First-principles data

| formula | symmetry | theory | result |
|---|---|---|---|
| Ba2CaNpO6 | No. 14 | DFT (r2SCAN) | absolute local spin moment on Np including SOC 0.94 μB; net spin moment with SOC 0.95 μB per formula unit |
| CsUBS4 | No. 11 | DFT (r2SCAN) | absolute local spin moment on U including SOC 1.82 μB; net spin moment with SOC 1.91 μB per formula unit |
| Eu3BiO7 | No. 2 | DFT (r2SCAN) | absolute local spin moment on Eu including SOC 5.93 μB; net spin moment with SOC 17.93 μB per formula unit |
| LaNpO2S | P3m1 | DFT (r2SCAN) | absolute local spin moment on Np including SOC 3.13 μB; net spin moment with SOC 3.87 μB per formula unit |
| Ti6Zn5Sn | No. 65 | DFT (r2SCAN) | absolute local spin moment on Ti including SOC 0.81 μB |
| HfTi6Sn4 | R-3m | DFT (r2SCAN) | absolute local spin moment on Ti including SOC 0.68 μB |
| TiTa2W | No. 225 | DFT (r2SCAN) | absolute local spin moment on Ti including SOC 0.70 μB |
| La6CoIr | No. 148 | DFT (r2SCAN) | absolute local spin moment on Co including SOC 0.26 μB; net spin moment with SOC 0.38 μB per formula unit |
| CrFe2Pt | No. 139 | DFT (r2SCAN) | absolute local spin moment on Cr including SOC 3.10 μB; absolute local spin moment on Fe including SOC 2.97 μB; absolute local spin moment on Pt including SOC 0.17 μB; net spin moment with SOC 2.52 μB per formula unit |
| TlRhVCl6 | P312 | r2SCAN+U+rVV10 | absolute local spin moment on V including SOC 2.43 μB; net spin moment with SOC 3.00 μB per formula unit |
| TlUTiTe5 | Pmma | r2SCAN+rVV10 | absolute local spin moment on U including SOC 2.03 μB; absolute local spin moment on Ti including SOC 0.30 μB |
| MgIn6WO12 | No. 2 | r2SCAN+U | absolute local spin moment on W including SOC 0.92 μB |
| CePu2O6 | No. 164 | r2SCAN+U | absolute local spin moment on Pu including SOC 3.48 μB |
| Yb4Si2O7S3 | No. 141 | DFT (r2SCAN) | absolute local spin moment on Yb including SOC 0.62 μB; net spin moment with SOC 3.49 μB per formula unit |
| RbK3Pa2Se6 | No. 12 | r2SCAN+rVV10 | absolute local spin moment on Pa including SOC 0.86 μB |
| NiIrCl6 | No. 163 | r2SCAN+U+rVV10 | absolute local spin moment on Ni including SOC 1.64 μB |
| HfFe6Ga6 | No. 71 | DFT (r2SCAN) | absolute local spin moment on Fe including SOC 2.52 μB; net spin moment with SOC 13.83 μB per formula unit |
| Li2MnSbSe4 | No. 10 | DFT (r2SCAN) | absolute local spin moment on Mn including SOC 4.22 μB; net spin moment with SOC 4.22 μB per formula unit |
| Ac2MnInO6 | No. 12 | r2SCAN+U | absolute local spin moment on Mn including SOC 3.35 μB; net spin moment with SOC 4.00 μB per formula unit |
| TiFePt14 | No. 123 | DFT (r2SCAN) | absolute local spin moment on Fe including SOC 3.54 μB; net spin moment with SOC 5.50 μB per formula unit |
| ScHf4Co5 | No. 123 | DFT (r2SCAN) | absolute local spin moment on Sc including SOC 0.27 μB; absolute local spin moment on Hf including SOC 0.20 μB; net spin moment with SOC 4.16 μB per formula unit |
| MgPuI4 | No. 10 | r2SCAN+rVV10 | absolute local spin moment on Pu including SOC 5.32 μB; net spin moment with SOC 5.88 μB per formula unit |
| MnSnSb | No. 69 | DFT (r2SCAN) | absolute local spin moment on Mn including SOC 3.77 μB |
| BiOs2O6 | C2/c | DFT (r2SCAN) | absolute local spin moment on Os including SOC 0.04 μB |